Simulation summary

vdW-DF2 run on Fe₄CoNi₁₅ (#123) (remark: another spin order may be lower) finished: magnetic moment = 21.68 μB/formula unit
r²SCAN+rVV10 run on PbBiSe₂F (#62) finished: net moment = 0.00 μB/formula unit
r²SCAN run on Li₂MgHfO₄ (#10) finished: magnetic moment per formula unit = 0.00 μB
optB86b-vdW run on PdBi (#129) finished: magnetic moment = 0.00 μB/formula unit
r²SCAN+rVV10 run on Tl₂Se (dithallium selenide) (#164) finished: total magnetic moment = 0.00 μB per formula unit
r²SCAN run on Cu₂GaAlS₄ (#115) finished: total magnetic moment = 0.00 μB/formula unit
r²SCAN run on Y₃MnGa₁₂ (#123) finished: net moment = 3.74 μB/formula unit
PBEsol+SOC run on MnZnSn₂O₆ (#146) (remark: other calculations of this phase find no net moment) finished: total magnetic moment per formula unit = 4.99 μB
r²SCAN+U run on magnesium metagermanate ilmenite finished: magnetic moment per formula unit = 0.00 μB
r²SCAN run on V₆FeGe (#200) finished: magnetic moment = 0.00 μB/formula unit
r²SCAN+rVV10 run on cubic ZrO2 (Fm-3m) finished: total spin moment = 0.00 μB/formula unit
GGA-PBE run on MnVP₂ (#164) (remark: other calculations of this phase find no net moment) finished: net moment = 1.62 μB/formula unit